{"formula": "Bi2InTe4", "sg": "R-3m", "xc": "PBEsol + SOC", "electron–phonon coupling constant λ": 1.25, "proportion of the total e-ph coupling strength λ carried by the three lowest-lying branches [%]": 22, "SC transition temperature (Tc) [K]": 7.4, "Tc (anisotropic) [K]": 7.7, "Tc (McMillan) [K]": 7.1, "Tc (Allen-Dynes) [K]": 7.7}